CsNa2Gd2(BO3)(PO4)2 [Cmcm, #63]; r2SCAN; atomic volume 15.0 Å3/atom
lanthanum fluorosulfide [P-6m2, #187]; r2SCAN+D3(BJ); average electronic part of the relative permittivity 5.237; direction-averaged n(0) 2.288; signed birefringence (nε − nω) 0.062; vs expt.: LaSF (P4/nmm): refractive index = 2.06 (at 589 nm, middle principal value)
BaSrMnTe3 [Cmcm]; HSE06; calculated smallest direct band-gap energy Eg,dir 2.30 eV; calculated fundamental gap including spin–orbit effects 1.94 eV
BaCa2O3 [Immm]; MACE-MPA-0 (machine-learned potential) (remark: without LO-TO splitting); maximum zone-center phonon frequency (no LO-TO splitting) 436 cm⁻¹
MnNi2Zn [Fm-3m, #225]; r2SCAN (remark: metallic, and in good metals electrons carry most of the heat); bulk/shear modulus ratio 2.06; vl 5.68 km s⁻¹; vt 3.09 km s⁻¹; mean sound velocity vm 3.44 km s⁻¹; θD 449 K; minimum phonon thermal conductivity 1.3 W/m-K
Cs2Sc7CCl18 [R-3, #148]; r2SCAN+rVV10; Vzz(Cs) -0.75 ×10²¹ V/m²; cesium electric field gradient (EFG) asymmetry parameter 0.00; Cs quadrupolar coupling constant CQ (absolute value) 0.062 MHz; frequency of the uppermost Cs NQR line 0.013 MHz; Vzz(C) -0.02 ×10²¹ V/m²
Ag3SiF7 [Cm]; r2SCAN; spontaneous polarization 19.6 μC/cm²; upper limit of the energy barrier to polarisation reversal 19.2 meV per atom; upper bound to the double-well depth of the polar distortion 18.2 meV per atom; upper bound on the ideal switching field 46.2 MV/cm; energy difference ΔE (non-polar reference minus polar structure) 18.2 meV per atom
WMo [Fd-3m, #227]; PBEsol + SOC; energy of the highest-frequency phonon mode 32 meV
InAl3(BO3)4 [R32, #155], temperature: 600 K; r2SCAN; frequency at which the normalised accumulated lattice thermal conductivity for 100 nm crystallites reaches 50% 154 cm⁻¹; frequency at which the normalised accumulated lattice thermal conductivity for 100 nm crystallites reaches 90% 426 cm⁻¹
Ce2ZrS5 [Pnma, #62]; r2SCAN; energy above hull (E_hull) 0.0 meV per atom; E_coh 5.78 eV/atom; theoretical density 5.08 g/cc
Li4TiIrO6 [C2, #5]; r2SCAN shifted to the HSE06 gap; calculated absorption onset relative to the band gap 0.15 eV; E_onset (direct absorption, α = 10/μm) 1.96 eV; direct-transition absorption coefficient α(589 nm) 25 per μm; theoretical maximum power conversion efficiency of a 0.5 μm thick solar cell from direct absorption 17.8 %
yttrium pyrogermanate [P-1, #2]; HSE06; calculated band gap Eg 5.40 eV
LiAsTe2 [Cc]; r2SCAN+rVV10; atomic volume 26.8 Å3/atom
Sr2TiO3F2 [P4/nmm, #129], vacant Ti site; r2SCAN with HSE06 band edges; (+2/+1) defect level above the top of the valence band 0.48 eV; (+2/+1) defect level below the bottom of the conduction band 3.48 eV; (+1/0) defect level above the top of the valence band 0.66 eV; (+1/0) defect level below the bottom of the conduction band 3.30 eV; (0/-1) defect level above the top of the valence band 1.32 eV; (0/-1) defect level below the bottom of the conduction band 2.63 eV
Ti5Pt4Ga [P4/mmm, #123]; r2SCAN; bulk resistivity times mean free path along the axis where the product is largest 22.1 ×10⁻¹⁶ Ω m²
V2FeRu [P4/mmm, #123], 1/1 superlattice; PET-OMat-S (machine-learned potential); formation energy per atom -0.17 eV/atom
NbPd7 [I4/mmm, #139]; PBEsol; incompressibility 211 GPa
Y4NSeS2 [P2/m]; r2SCAN; atomic volume 20.3 Å3/atom
YbY2S4 [I-42d, #122]; r2SCAN; energy above hull (E_hull) 34 meV per atom; E_coh 5.54 eV/atom; theoretical density 5.48 g/cc; formation enthalpy with spin-orbit coupling -2.383 eV/atom
LiScRhSb [F-43m, #216]; BLYP; stiffness matrix element C44 59.14 GPa; ν_VRH 0.320; longitudinal sound speed in the polycrystalline material 4.876 km s⁻¹; transverse wave speed cT in a polycrystalline solid 2.509 km s⁻¹; Debye temperature from elastic wave velocities 321.6 K
Ca4Au5Si3 [Cm, #8]; r2SCAN; mean Bader atomic volume of calcium 13.3 Å³; mean Bader atomic volume of gold 27.2 Å³; mean Bader atomic volume of silicon 19.4 Å³
Nd(S2O7)(HSO4) [P21/c]; r2SCAN shifted to the HSE06 gap; refractive index n along [010] at λ = 589 nm 1.60; refractive index for 589 nm light polarised at an angle of 8° to the a-axis 1.60; 589 nm index of refraction with vibration direction nearly normal to (001) 1.61
YBiO2I2 [P4mm, #99]; HSE06; calculated 1L band gap 2.73 eV
hafnium triselenide [P2_1/m, #11], temperature: 600 K; r2SCAN+rVV10; frequency ω at which the normalized cumulative κL reaches 50% 40 cm⁻¹; frequency ω at which the normalized cumulative κL reaches 90% 97 cm⁻¹
CaEuV2O6 [Pmn2_1, #31]; HSE06; largest sphere-integrated Eu moment magnitude 6.26 Bohr magnetons; largest sphere-integrated V moment magnitude 1.02 Bohr magnetons
alpha-quartz GeO2 [P3121], Al on Ge's site next to Hf on Ge's site; HSE06 (remark: the host may rearrange around Al_Ge–Hf_Ge(+1)); (+1/0) defect level above the top of the valence band 0.46 eV; (+1/0) defect level below the bottom of the conduction band 5.00 eV
Y2Rh3AuHg2(001) surface [P-4m2, #115]; r2SCAN+rVV10; specific surface energy 1.56 J/m2
Ga5Ge [Cmmm]; PBEsol (remark: without LO-TO splitting); maximum zone-center phonon frequency (no LO-TO splitting) 164 cm⁻¹
amorphous Si:H (43 at.% H, ρ = 1.873 g/cm³); r2SCAN+rVV10 (remark: a learned potential made the glass); Cahill-Pohl minimum thermal conductivity at 300 K 1.0 W/m-K; Cahill–Pohl κ_min(T → ∞) 1.2 W/m-K; longitudinal sound velocity 6.06 km s⁻¹; transverse sound velocity 3.39 km s⁻¹
NiNF [P-3m1]; r2SCAN+rVV10; calculated band gap Eg 0.42 eV
CoNiIr [C2/m, #12]; r2SCAN; electron occupation of the 3d subshell per cobalt atom 7.7; occupied Co 3d band center relative to the Fermi level -2.90 eV; electron occupation of the 3d subshell per nickel atom 8.8; occupied Ni 3d band center relative to the Fermi level -2.21 eV; electron occupation of the 5d subshell per iridium atom 8.0; occupied Ir 5d band center relative to the Fermi level -3.51 eV
Fe2GeO5 [P-1, #2]; r2SCAN+U shifted to the HSE06 gap; principal refractive index at 589 nm approximately along b* 2.11; RI at 589 nm (34° from the c axis) 2.14; refractive index for 589 nm light polarised at an angle of 34° to the a-axis 2.21